DFT results

When Na3CaB6C6 (space group P312) is calculated with r²SCAN, the shear elastic modulus is 83 GPa and the E-modulus is 206 GPa.

When CsRuOsO6 (space group Imma) is calculated with HSE, the calculated smallest direct gap is 0.47 eV.

When TbCuPb (space group P63mc) is calculated with r²SCAN, the unscreened plasma energy of the conduction electrons is 1.98 eV, the lowest bare plasma energy over all polarisations is 1.34 eV, the lowest plasmon frequency is 13.54 eV, the solar energy absorption of an opaque layer is 48 %, the daylight transmittance of a 10 nm film is 17 % and the hyperbolic spectral bandwidth Δ(ħω) is 0.00 eV.

We ran r²SCAN on Sc2O3 (space group R-3c) and found that its calculated smallest direct gap is 4.86 eV. As measured, Sc2O3 (Ia-3) has a band gap of 5.9 eV (single crystal).

When ScInO3 (space group R3c) is calculated with HSE, the HSE06 Fermi surface complexity factor for electrons is 1, the m_e* (HSE06, lightest direction) is 0.40 m_0, the largest principal electron effective mass (HSE06) is 0.40 m_0, the smallest HSE06 direct gap between the first and second conduction bands near the band edge is 2.47 eV, the assured Fermi surface complexity factor for electrons from HSE06 is 1 and the assured electron DOS mass m_de calculated with the HSE06 hybrid functional is 0.40 m_0.

When UO2Cl (space group Cmcm) is calculated with r2SCAN+rVV10, the distance between the nearest uranium and oxygen atoms is 2.06 Å and the distance between the nearest uranium and chlorine atoms is 2.80 Å.

When a neutral P-on-Pd antisite defect (PPd) in Ba8Pd3P (space group R-3m) (cell size N_atoms = 24) is calculated with HSEsol, the mean density of states in a window of roughly ±0.4 eV centred on E_F is 0.630 states/eV per atom.

We ran rVV10 on CS2 (space group Cmce) and found that its volume per atom is 24.5 A^3/atom.

When the (001) surface of LiPrGe2 (space group Pnma) (ending in Ge over Li) is calculated with r²SCAN, the vacuum work function is 3.53 eV.

We ran HSE06 + spin-orbit coupling on electron transport in KCu3Te2 (space group C2/m) and found that its 900 K Seebeck coefficient when doped to 1e+18 carriers per cubic centimeter is -596 μV K⁻¹, its 900 K Seebeck coefficient when doped to 1e+19 carriers per cubic centimeter is -403 μV K⁻¹, its 900 K Seebeck coefficient when doped to 1e+20 carriers per cubic centimeter is -230 μV K⁻¹ and its 900 K Seebeck coefficient when doped to 1e+21 carriers per cubic centimeter is -78 μV K⁻¹.

We ran r2SCAN+rVV10 on La4N2S3 (space group C2/m) and found that its rms atomic displacement of lanthanum per Cartesian direction at 0 K is 0.034 Å, its rms atomic displacement of nitrogen per Cartesian direction at 0 K is 0.059 Å and its rms atomic displacement of sulfur per Cartesian direction at 0 K is 0.055 Å.

We ran SevenNet-0 (machine-learned potential) on In4AsP3 (space group Cm) and found that its min. optical phonon freq. at Γ (imag. as negative) is 59.46 cm^-1.